DFT results

At the AMSET without the carriers' screening of phonons (r2SCAN's bands fitted to HSE06's, with spin-orbit coupling) level, Li3Sr2NbP4 [P-3m1] (temperature: 900, bands: hse06, carriers: holes, doping: 19) shows an AMSET hole drift mobility at T = 900 K of 7 cm²/(V s), an AMSET-calculated p-type mobility at 900 K along the axis with the second-highest mobility of 7 cm²/(V s), a fraction of hole scattering due to polar phonons in the pure crystal at 900 K of 97 %, a Fröhlich scattering rate for holes in the pristine material at 900 K of 322.3 per ps, a hole mobility at p = 10¹⁹ cm⁻³ and 900 K (AMSET) of 7 cm²/(V s) and an AMSET electrical conductivity at 900 K for a hole concentration of 10¹⁹ cm⁻³ of 11 S/cm.